melt-quenched amorphous Ge-Se-Si (30 at.% Se and 26 at.% Si, balance Ge) / r2SCAN+rVV10 (remark: a learned potential made the glass) / mass density 4.321 g/cm³ / Young's modulus of elasticity 60.920 GPa / average coordination number 3.393 / average bond length d_avg 2.419 angstrom / E_form -0.016 eV/atom
hexagonal bismuth orthoborate (BiBO3) (P6_3) / r²SCAN / ρ 6.75 g/cm³ / cohesive energy 5.35 eV/atom
orthorhombic Al2SeF4 (Fmmm) / r2SCAN+rVV10 / ρ 3.15 g/cm³ / energy above the lowest-energy combination of other phases 129 meV/atom / cohesive energy 5.05 eV/atom
tetragonal YLuV2O8 (yttrium lutetium vanadium oxide) (I-4) / GGA-PBEsol / ρ 5.992 g/cm³ / average nearest-neighbour interatomic distance 1.822 angstrom / cell length a 4.979 angstrom / cell parameter along the c axis 11.04 angstrom / average distance from the Y site to its 8 nearest neighbors 2.342 angstrom
monoclinic BiMo2O10 (P2_1/m) / r2SCAN+rVV10 / ρ 5.10 g/cm³ / energy above the lowest-energy combination of other phases 133 meV/atom / cohesive energy 4.76 eV/atom
rhombohedral Mg-Ti-Pt-Zn compound MgTi2Pt4Zn (R-3m) / r²SCAN / ρ 13.12 g/cm³ / average nearest-neighbour interatomic distance 2.688 angstrom / cell length a 4.420 angstrom / cell parameter along the c axis 21.68 angstrom / average distance from the Ti site to its 8 nearest neighbors 2.708 angstrom
tetragonal Be4ThN4 (beryllium thorium nitride) (I4_1/amd) / r²SCAN / ρ 6.22 g/cm³ / energy above the lowest-energy combination of other phases 50 meV/atom / cohesive energy 5.79 eV/atom
antiperovskite InPr3N (Pm-3m) / r²SCAN / ρ 6.98 g/cm³ / energy above the lowest-energy combination of other phases -104 meV/atom / total DOS at the Fermi energy 0.36 per eV per atom
Ag2CuTaTe4 (P-42m) / r²SCAN / ρ 6.51 g/cm³ / energy above the lowest-energy combination of other phases -6 meV/atom / cohesive energy 3.63 eV/atom
SrPb4Bi5Cu5O10Se5 (P4/n) / r2SCAN+rVV10 / ρ 8.71 g/cm³ / energy above the lowest-energy combination of other phases 52 meV/atom
Zr2Ru3GeSi3 (Amm2) / r²SCAN / ρ 7.666 g/cm³ / average nearest-neighbour interatomic distance 2.541 angstrom / cell length a 3.543 angstrom / cell length b 11.91 angstrom / cell parameter along the c axis 6.598 angstrom / average distance from the Ge site to its 5 nearest neighbors 2.699 angstrom
In2HfTe4 (P-3m1) / r2SCAN+rVV10 / ρ 6.49 g/cm³ / energy above the lowest-energy combination of other phases 31 meV/atom / cohesive energy 3.78 eV/atom
zirconium carbosulfide MAX phase / r²SCAN / ρ 6.06 g/cm³ / energy above the lowest-energy combination of other phases -55 meV/atom / cohesive energy 7.03 eV/atom / total DOS at the Fermi energy 0.17 per eV per atom; vs lab value: density = 6.2 g/cm³
melt-quenched amorphous aluminum zirconium tantalum oxide (Zr/(Al+Zr+Ta) = 0.31, Ta/(Al+Zr+Ta) = 0.17) / r2SCAN+rVV10 (remark: a learned potential made the glass) / mass density 5.071 g/cm³ / Young's modulus of elasticity 134 GPa / average cation coordination number 5.41 / average bond length d_avg 1.964 angstrom / E_form -3.32 eV/atom
orthorhombic CsAgHfTe3 (cesium silver hafnium telluride) (Cmcm) / r2SCAN+rVV10 / ρ 6.75 g/cm³ / energy above the lowest-energy combination of other phases 39 meV/atom / cohesive energy 3.91 eV/atom / total DOS at the Fermi energy 0.02 per eV per atom
tetragonal FeNb11O12 (iron niobium oxide) (I4/mmm) / r²SCAN / ρ 7.11 g/cm³ / energy above the lowest-energy combination of other phases 59 meV/atom / cohesive energy 6.71 eV/atom / total DOS at the Fermi energy 0.34 per eV per atom